Simulation summary

| Crystal | Space group | Case | Method | Remark | Result |
|---|---|---|---|---|---|
| trigonal magnesium cobalt fluoride MgCoF<sub>6</sub> | P-31c, #163 | - | r²SCAN+U | - | nearest-neighbour bond length d(Co–F) 1.79 Å; nearest-neighbour bond length d(Mg–F) 2.00 Å |
| orthorhombic Mg<sub>2</sub>PSe | Cmmm, #65 | - | r2SCAN | - | electron DOS effective mass 0.51 m_0; 300 K effective density of conduction-band states N<sub>C</sub> 9.1e+18 per cm³; energy of the next conduction band above the lowest one 0.86 eV; m<sub>h</sub>* 0.89 m_0; m<sub>h</sub>* (DOS) 2.1 m_0; effective density of states in the valence band at 300 K 7.5e+19 per cm³ |
| τ1-Fe<sub>3</sub>Al<sub>3</sub>Si<sub>2</sub> | - | - | r2SCAN | - | elastic tensor component C<sub>45</sub> -1.4 GPa; elastic tensor component C<sub>46</sub> -11.1 GPa; elastic tensor component C<sub>56</sub> 1.1 GPa |
| tetragonal AlInAs<sub>2</sub>(001) [zincblende (100)]/tetragonal Ba<sub>2</sub>ZnN<sub>2</sub>(001) heterojunction | - | - | r²SCAN+rVV10 with HSE06 band edges | - | VBO (AlInAs<sub>2</sub> relative to Ba<sub>2</sub>ZnN<sub>2</sub>) -0.137 eV; CBO (AlInAs<sub>2</sub> relative to Ba<sub>2</sub>ZnN<sub>2</sub>) 0.0774 eV |
| TiW | Fd-3m | Ti 2p core level, reference: titanium, in space group 194 | r2SCAN | - | binding energy with respect to E<sub>F</sub> 453.17 eV; binding energy shift ΔE<sub>B</sub> -0.63 eV; initial-state contribution to the binding energy shift -0.63 eV; relaxation contribution to the binding energy shift 0.00 eV |
| Cr | Pm-3n | Ti substituting for Cr (14-fold site), 1 in 32 | PET-OMAD-S (machine-learned potential) | - | ΔE<sub>sub</sub> 0.16 eV |
| hexagonal intermetallic LaMnNi<sub>3</sub>Al | P-6m2, #187 | - | r2SCAN | - | main component V<sub>zz</sub> of the EFG tensor at Al -2.16 ×10²¹ V/m²; Al quadrupolar asymmetry parameter η<sub>Q</sub> 0.00; absolute value of eQV_zz/h at the aluminum nucleus 7.66 MHz; highest pure quadrupole resonance frequency of aluminum 2.30 MHz |
| orthorhombic BaSb<sub>2</sub>Te<sub>4</sub> | Fdd2, #43 | - | r²SCAN+rVV10 | - | Te 5s-band center vs. VBM (occupied states) -10.52 eV; Te 5p orbital occupancy per atom 4.6; Te 5p-band center vs. VBM (occupied states) -1.94 eV |
| rhombohedral Cs<sub>2</sub>Pb(SO<sub>4</sub>)<sub>2</sub> | R-3m, #166 | - | HSE06 | - | computed band gap 5.86 eV |
| Cd on top of amorphous ZrO<sub>2</sub> | - | - | r²SCAN with HSE06 band edges | a learned potential made the glass; doubtful | hole barrier height 4.114 eV |
| Sr2InRuO6 | P21/c | at 600 K | r2SCAN | - | phononic part of the thermal conductivity 2.0 W m⁻¹ K⁻¹; isotopically pure lattice thermal conductivity 2.0 W m⁻¹ K⁻¹; lattice thermal conductivity κ<sub>L</sub> for 100 nm grains 1.8 W m⁻¹ K⁻¹; phonon thermal diffusivity 0.68 mm²/s; C<sub>V</sub> per unit volume 3.00 MJ/(m³ K); heat-capacity-weighted anharmonic phonon linewidth as a percentage of frequency 6.7 |
| NaCa2TcN4 | Pmn21 | - | r2SCAN | - | m<sub>e</sub>*[010] 1.9 m_0; electron mass parallel to the c-axis 2.1 m_0; electron effective mass m<sub>e</sub>* along the a direction 2.6 m_0 |
| 2H-MoS2 | P63/mmc | W on Mo's site next to a vacancy of Mo | HSE06 | - | acceptor level (0/-1) above E<sub>v</sub> 0.21 eV; acceptor level (0/-1) below E<sub>c</sub> 1.22 eV; double acceptor level (-1/-2) above E<sub>v</sub> 0.73 eV; double acceptor level (-1/-2) below E<sub>c</sub> 0.71 eV |
| orthorhombic Al<sub>3</sub>B<sub>4</sub>P<sub>5</sub>As<sub>2</sub> | Imm2, #44 | (010) in-plane biaxial strain of +0.75% | PBEsol | - | volume 15.8 Å3/atom |
| Y2NiRhGa4 | Amm2 | - | r2SCAN | - | absorption cross section per particle volume (C<sub>abs</sub>/V) for a small sphere immersed in water, 400 to 700 nm 18 μm²/μm³; absorption cross section per particle volume (C<sub>abs</sub>/V) for a small sphere immersed in water, 700 to 1350 nm 5.8 μm²/μm³ |
| orthorhombic intermetallic TiCu<sub>2</sub>Ga<sub>3</sub> | Cmmm, #65 | - | r2SCAN | - | formation enthalpy -0.24 eV/atom |
| C9H17CoN6 | P-1 | - | r²SCAN+rVV10 | - | H 1s orbital occupancy per atom 0.7; H 1s-band center vs. VBM (occupied states) -5.17 eV |
| monoclinic indium gallium oxide In<sub>7</sub>GaO<sub>12</sub> | C2/c, #15 | Ga vacancy (V<sub>Ga</sub>) | r²SCAN with HSE06 band edges | - | double donor level (+2/+1) above E<sub>v</sub> 0.80 eV; double donor level (+2/+1) below E<sub>c</sub> 1.86 eV |
| monoclinic Ag<sub>3</sub>(AsO<sub>4</sub>)<sub>2</sub> | P2<sub>1</sub>/c, #14 | - | r2SCAN | - | hole effective mass along a direction 12° from [10−1] 1.4 m_0; hole effective mass along a direction 8° from [101] 2.3 m_0; b-axis hole mass m<sub>h</sub>,b 5.3 m_0 |
| orthorhombic niobium copper silicide Nb<sub>2</sub>CuSi<sub>2</sub> | Immm, #71 | (100) surface plane, thickness t = 3.7 Å | HSE06 | - | DOS within ~0.2 eV of E<sub>F</sub> 0.745 states/eV per atom |
| monoclinic yttrium molybdenum carbide Y<sub>2</sub>Mo<sub>2</sub>C<sub>3</sub> | C2/m, #12 | (001) surface plane, terminated by Mo over C | r2SCAN | - | tensile surface stress τ averaged over in-plane directions 0.2 N/m |
| Li2HgGeS3Se | Cm | - | HSE06 | - | volume 22.0 Å3/atom |
| F-43m InP(100) on F-43m CuI(100), fit 2 | - | - | r²SCAN+rVV10 | - | shortest interfacial contact distance 2.19 Å |
| GaAs (gallium arsenide) | - | S–vacancy defect pair (S<sub>As</sub>–V<sub>Ga</sub>) | HSE06 | - | total magnetisation (charge state -1) 1 μ_B; total magnetisation (charge state -2) 0 μ_B |